Crystal, Method, Unit cell volume [Å³], Number of atoms in the cell
copper, GFN1-xTB (tight binding), 55.90, 4